{"formula": "triclinic C₁₂H₈Br₂N₄Ni", "sg": "P-1, No. 2", "xc": "r2SCAN+rVV10", "net spin moment [Bohr magnetons per atom]": 0.00}
{"formula": "monoclinic Y₃RuBi", "sg": "P2₁/m, No. 11", "xc": "r2SCAN+rVV10", "net spin moment [Bohr magnetons per atom]": 0.04}
{"formula": "monoclinic gadolinium orthogallate", "sg": "C2/m, No. 12", "xc": "HISS", "net spin moment [Bohr magnetons per atom]": 1.40}
{"formula": "monoclinic Ba₈In₂Si", "sg": "C2/m, No. 12", "xc": "r²SCAN", "net spin moment [Bohr magnetons per atom]": 0.18}
{"formula": "AlSi4C4N", "sg": "Pmc21", "xc": "r2SCAN+rVV10", "net spin moment [Bohr magnetons per atom]": 0.00}
{"formula": "monoclinic Zr₃NbC", "sg": "C2/m, No. 12", "xc": "r²SCAN", "net spin moment [Bohr magnetons per atom]": 0.00}
{"formula": "orthorhombic Fe₃Pt₂Pd", "sg": "Imma, No. 74", "case": "spins ferromagnetic", "xc": "PBEsol", "net spin moment [Bohr magnetons per atom]": 1.61}
{"formula": "orthorhombic ScZr₂Rh₂", "sg": "Cmcm, No. 63", "xc": "r²SCAN", "net spin moment [Bohr magnetons per atom]": 0.06}
{"formula": "cubic GaAl₃P₄", "sg": "P-43m, No. 215", "xc": "HSE06", "net spin moment [Bohr magnetons per atom]": 0.00}
{"formula": "monoclinic C₁₆H₁₄CoN₈", "sg": "P2₁/c, No. 14", "xc": "r2SCAN+rVV10", "net spin moment [Bohr magnetons per atom]": 0.08}
{"formula": "NaIn2PaTe4", "sg": "P2/m", "xc": "r2SCAN+rVV10", "net spin moment [Bohr magnetons per atom]": 0.00}
{"formula": "tetragonal Ba₂Cu₂CoO₂S₂", "sg": "I4/mmm, No. 139", "case": "at 9 GPa", "xc": "PBEsol", "net spin moment [Bohr magnetons per atom]": 0.19}
{"formula": "hexagonal Nb₂Fe₃Si", "sg": "P6₃/mmc, No. 194", "xc": "r²SCAN", "net spin moment [Bohr magnetons per atom]": 0.00}
{"formula": "Tl3CrS3", "sg": "P21/m", "xc": "r2SCAN+rVV10", "net spin moment [Bohr magnetons per atom]": 0.00, "experiment": "Tl3CrS3 (phase not stated): saturation moment per atom = 0.327 μB (powder, 3 K)"}
{"formula": "BaNpCl6", "sg": "R-3", "xc": "r2SCAN+U", "net spin moment [Bohr magnetons per atom]": 0.38}
{"formula": "tetragonal Nb₅Se₂", "sg": "I4/mmm, No. 139", "xc": "r²SCAN", "net spin moment [Bohr magnetons per atom]": 0.00}